{"compound": "layered LiNbO2", "method": "Boltzmann equation in r²SCAN", "share of the lattice thermal conductivity that is tunnelling between modes at 300 K by the Boltzmann equation in r2SCAN [%]": 1.00, "ratio of the best direction's lattice thermal conductivity to the worst's at 300 K by the Boltzmann equation in r2SCAN": 5.21, "lattice thermal conductivity in its worst direction at 300 K by the Boltzmann equation in r2SCAN [W/(m K)]": 5.34, "mean width of the phonons, as a share of their frequency, at 300 K by the Boltzmann equation in r2SCAN [%]": 1.50, "mean lattice thermal conductivity in r2SCAN at 300 K [W/(m K)]": 20.3}
{"compound": "Mg3HgSe4", "space_group": "P-43m, #215", "method": "Boltzmann equation in r²SCAN+rVV10", "share of the lattice thermal conductivity that is tunnelling between modes at 300 K by the Boltzmann equation in r2SCAN [%]": 3.76, "ratio of the best direction's lattice thermal conductivity to the worst's at 300 K by the Boltzmann equation in r2SCAN": 1.00, "lattice thermal conductivity in its worst direction at 300 K by the Boltzmann equation in r2SCAN [W/(m K)]": 3.09, "mean width of the phonons, as a share of their frequency, at 300 K by the Boltzmann equation in r2SCAN [%]": 1.80, "mean lattice thermal conductivity in r2SCAN with dispersion forces at 300 K [W/(m K)]": 3.09}